DFT results

formula  symmetry  system  functional  remark  result
EuAu intermetallic  Cmcm, No. 63  -0.8% equibiaxial strain in (001)  DFT-r2SCAN  -  magnetic moment 3.65 μB per atom
zinc-blende Ge0.5Si0.5  F-43m, No. 216  interstitial Cr (Cr_i)  r²SCAN with HSE06 band edges  -  (0/+1) thermodynamic transition level above the valence band edge 1.00 eV; donor ionization energy (0/+1) 0.10 eV
barium strontium chloride (Ba2SrCl6)  P-62m, No. 189  -  DFT-PBEsol  -  mean atomic volume 26.7 Å³ per atom
potassium thorium protactinium oxide (K3ThPa2O9)  P-3m1, No. 164  -  DFT-r2SCAN  -  formation energy -3.17 eV atom⁻¹
KYHfTiO6  F-43m  at 4 GPa  vdW-DF  -  calculated band gap Eg 2.33 eV
AlN(11-20) [P6_3mc]/Ti(10-10) [P6_3/mmc] interface, which rearranged  -  -  r²SCAN+rVV10  an idealized interface; this method failed its lab check  inverse interface capacitance (electronic response only) -0.7 m²/F; frozen-ion interfacial contribution to the equivalent oxide thickness -0.2 angstrom
Ruddlesden-Popper barium orthostannate  -  -  DFT-r2SCAN  -  strong-absorption onset (α = 10 μm⁻¹) 4.607 eV; reflectance at 589 nm 11.85 %; index of refraction at 589 nm 2.050; k at 589 nm 0.000; index of refraction at 193 nm 2.516; k at 193 nm 0.739
Cd3Zn3SSe5  P1  -  vdW-DF3-opt1  -  calculated max. energy gap near EF 0.766 eV; calculated E_gap (HOMO-LUMO) 0.766 eV
copper indium chromium telluride (CuInCrTe3)  P2_1/m, No. 11  -  r²SCAN+rVV10  -  formation energy -0.28 eV atom⁻¹
C22H32O4  P-1  -  rVV10  -  mean atomic volume 7.9 Å³ per atom
Hf2NbAg  P4/mmm  -  DFT-r2SCAN  -  density of states at the Fermi level with spin-orbit coupling 0.91 per eV per atom
cesium scandium vanadium iodide (CsScVI6)  P312, No. 149  -  r²SCAN+U+rVV10  -  electron effective mass in the ab plane 7.9 m_0; electron mass parallel to the c-axis 22 m_0
RhIrIn4 intermetallic  P4/mmm, No. 123  -  DFT-r2SCAN  metallic, and in good metals electrons carry most of the heat  bulk modulus divided by modulus of rigidity 2.34; longitudinal sound velocity 4.30 km/s; shear wave velocity 2.25 km/s; vm 2.51 km/s; Debye characteristic temperature 270 K; minimum lattice thermal conductivity 0.64 W/(m·K)
Nb2.5V2.5Se4  I4/m, No. 87  substitutionally disordered alloy  DFT-r2SCAN  -  mixing energy 57.6 meV atom⁻¹; symmetric Margules parameter W 0.415 eV per shared site; crystallographic density Dx 6.74 g/cm³; volume in excess of the Vegard's law prediction -1.2 %
ScPtZn11 intermetallic  C2/m, No. 12  -  DFT-r2SCAN  -  scandium 3d occupation number per atom 2.3; Sc 3d-band center vs. EF (occupied states) -1.59 eV; platinum 5d occupation number per atom 9.3; Pt 5d-band center vs. EF (occupied states) -3.90 eV; zinc 3d occupation number per atom 10; Zn 3d-band center vs. EF (occupied states) -7.76 eV
L12 TaRh3  Pm-3m, No. 221  +4.5% shear, axes [110] and [001]  DFT-HSE06  -  density of states N(E) averaged over approximately EF ± 0.2 eV 0.341 states/eV per atom; avg. Fermi velocity vF 6.953 10⁵ m/s; strain-induced change in total energy 19.16 meV atom⁻¹; shearing stress 9.483 GPa
ernstburkeite (C2H30MgO18S2)  -  -  DFT-HSE06  -  calculated minimum direct energy gap 7.26 eV; calculated Eg^SOC 7.25 eV
lanthanum iridium gallium antimonide (La2IrGaSb)  P4/mmm, No. 123  -  DFT-PBEsol  -  stiffness matrix element C33 214.4 GPa; stiffness matrix element C44 14.94 GPa; ν_VRH 0.339; longitudinal sound speed in the polycrystalline material 3.746 km/s; isotropic aggregate VS 1.849 km/s; ΘD (elastic) 202.7 K
K3Rb2AuO2Te  P-4m2, No. 115  -  DFT-HSE06  -  calculated band gap Eg 2.41 eV
magnesium lanthanum zirconium oxide (MgLa2ZrO6)  P2_1/c, No. 14  (010) facet, 5.8 Å slab  WC  doubtful: it includes the strain energy of another functional's geometry  E_surf 1.28 J/m2
lanthanum hafnate pyrochlore  -  -  DFT-r2SCAN  -  oxygen 2p occupation number per atom 4.9; occupied O 2p band centre relative to the VBM -1.77 eV
CsReBr6  C2/c  -  r²SCAN+rVV10  -  calculated Eg (insulating spin channel) 1.60 eV
Pb7Sn3  C2/m  +2% biaxial strain in the (001) plane  DFT (LDA)  doubtful  strain-induced change in total energy 6.105 meV atom⁻¹
V9Fe3Ga4 intermetallic  Pm, No. 6  -  DFT-r2SCAN  -  ħω_p 1.73 eV; root-mean-square Fermi velocity 1.56 ×10⁵ m/s; resistivity–mean free path product (ρλ) 29.5 ×10⁻¹⁶ Ω m²; min. plasma freq. 1.56 eV; largest intraband plasma frequency 1.96 eV; resistivity × MFP along the best axis 24.8 ×10⁻¹⁶ Ω m²
ordered Sn0.5Ge0.5S  Pmc2_1, No. 26  -  r²SCAN+rVV10  -  bulk modulus divided by modulus of rigidity 1.37; longitudinal sound velocity 3.72 km/s; shear wave velocity 2.26 km/s; vm 2.50 km/s; Debye characteristic temperature 263 K; minimum lattice thermal conductivity 0.57 W/(m·K)
C9H6O  P2_12_12_1, No. 19  -  DFT-HSE06  -  calculated band gap Eg 3.27 eV
L12 TiPd3  Pm-3m  -2% biaxial strain in the (001) plane  MEAM (force field)  -  minimum optical phonon frequency ω_min at the Γ point (imaginary modes negative) 128.7 cm-1
barium indium tantalum oxide (BaInTaO5)  C2/c, No. 15  negative charge carriers (e⁻)  r²SCAN + SOC  -  Seebeck coefficient S at T = 300 K and doping concentration 1e+18 cm⁻³ -401 μV K⁻¹; Seebeck coefficient S at T = 300 K and doping concentration 1e+19 cm⁻³ -211 μV K⁻¹; Seebeck coefficient S at T = 300 K and doping concentration 1e+20 cm⁻³ -68 μV K⁻¹
strontium cobalt ruthenium silicide (SrCoRuSi2)  I-4m2, No. 119  -  DFT-r2SCAN  -  interband ε2 at 0.5 eV 31; interband ε2 at 0.75 eV 18; interband ε2 at 1 eV 20; interband ε2 at 1.25 eV 20; interband ε2 at 1.5 eV 16; interband ε2 at 2 eV 13
Ca3Mg2Fe(CO3)6  P-1  -  r²SCAN+U  -  one-dimensional rms displacement of Ca atoms at 0 K 0.050 angstrom; one-dimensional rms displacement of Mg atoms at 0 K 0.052 angstrom; one-dimensional rms displacement of Fe atoms at 0 K 0.043 angstrom; one-dimensional rms displacement of C atoms at 0 K 0.051 angstrom; one-dimensional rms displacement of O atoms at 0 K 0.061 angstrom
CuNiMnTe3  P21/m  -  r²SCAN+rVV10  -  D(EF) 0.43 per eV per atom
lutetium thallium carbide (Lu3TlC2)  P6_3/mmc, No. 194  -  DFT-r2SCAN  -  modulus of rigidity 36 GPa; modulus of elasticity 93 GPa